DFT results

1. Bi2CaBa2 (No. 72): r2SCAN+rVV10 bulk modulus 27 GPa
2. IrBO3 (R-3c): DFT-r2SCAN density 9.05 g/cm³, energy above competing phases 102 meV/atom, cohesive energy 5.96 eV/atom
3. YB3H12 (No. 226), small electron polaron: DFT-r2SCAN (remark: no self-trapped carrier was found) trapping energy 0.00 eV
4. MoV4Se10 (No. 160): r2SCAN+rVV10 electron density of states mass 5.4 m_e, effective density of conduction states at 300 K 3.1e+20 per cm³, distance to the next conduction band of its spin 0.01 eV, distance to the conduction bottom of the other spin 0.01 eV, hole mass 1.8 m_e, hole density of states mass 1.3 m_e
5. FeBa12Si3S20 (1 0 0) surface (No. 6), outermost layer S, subsurface 2 Ba: r2SCAN+rVV10 mean surface energy 0.72 J/m², mean tensile surface stress averaged over directions -0.1 N/m
6. Zn4B6O12S (No. 217), S 2p XPS peak, reference: 2H-TaS2, in space group 194: DFT-r2SCAN binding energy from the valence band top 160.65 eV, binding energy shift -0.16 eV, initial state part of the shift -1.57 eV, screening part of the shift 1.40 eV
7. CaMgCdF6 (P42nm): DFT-r2SCAN quadrupole coupling size (Mg) 2.96 MHz, highest NQR line (Mg) 0.855 MHz, field gradient Vzz (Cd) 5.09 ×10²¹ V/m², field gradient's asymmetry (Cd) 0.04
8. HfPd3Pt4 (Immm): DFT-r2SCAN permittivity at 633 nm (ε1) -7.0, permittivity at 633 nm (ε2) 27
9. YInSc2N4 (No. 8): DFT-r2SCAN formation energy -1.56 eV/atom
10. NiHfB4 (No. 55): DFT-r2SCAN states at the Fermi level per eV per atom of its element (Hf 5d) 0.32, states at the Fermi level per eV per atom of its element (Ni 3d) 0.73, states at the Fermi level per eV per atom of its element (B 2p) 0.16
11. Al11Hf4Si (No. 47): DFT-r2SCAN nearest neighbours (Hf–Si) 2.77 Å, nearest neighbours (Hf–Al) 2.79 Å, nearest neighbours (Al–Al) 2.80 Å
12. TlPu2F8 (C2/m): r2SCAN+U mean Bader basin volume (Tl) 27.6 Å³, mean Bader basin volume (Pu) 16.1 Å³, mean Bader basin volume (F) 14.2 Å³
13. Rb3ScAs2 (Ibam): r2SCAN+rVV10 shear modulus 9.6 GPa, Young's modulus 24.7 GPa, Poisson ratio 0.28, density 3.44 g/cm³, hydrostatic bulk modulus 18.4 GPa, universal anisotropy index 0.46
14. ZrRuFeSi (F-43m): PBEsol+DMFT largest lasting moment of a d shell in the paramagnet 0.009 μB, largest instantaneous moment of a d shell 1.643 μB
15. GaCr2C MAX phase, Cu on the Cr site, 1 in 16: DFT-r2SCAN (remark: doubtful) density of states within about 0.4 eV of the Fermi level 0.533 states/eV per atom, spin polarisation near the Fermi level 43.46 %, net spin moment of the cell 15.16 μB, largest spin moment on one atom 2.332 μB
16. chalcopyrite MgGeP2 (001)/tetragonal CdGeAs2 (100) stack: r2SCAN+rVV10 work of separation 2.20 J/m², shortest distance across 2.32 Å, interface dipole 0.55 eV